r²SCAN+rVV10 predicts that Bi4Mg2CaSr (I4mm) has an absorption of a small sphere in water (400 to 700 nm) of 8.3 μm²/μm³ and an absorption of a small sphere in water (700 to 1350 nm) of 13 μm²/μm³.
DFT (r2SCAN) gives C15 Pt2Ca (Fd-3m) an absorption of a small sphere in water (400 to 700 nm) of 19 μm²/μm³ and an absorption of a small sphere in water (700 to 1350 nm) of 4.9 μm²/μm³.
DFT (r2SCAN) gives Al5Rh2Hf (I4/mmm) an absorption of a small sphere in water (400 to 700 nm) of 13 μm²/μm³ and an absorption of a small sphere in water (700 to 1350 nm) of 4.7 μm²/μm³.
DFT (r2SCAN) predicts that Pd8Ga2Sb (C2/m) has an absorption of a small sphere in water (400 to 700 nm) of 21 μm²/μm³ and an absorption of a small sphere in water (700 to 1350 nm) of 5.8 μm²/μm³.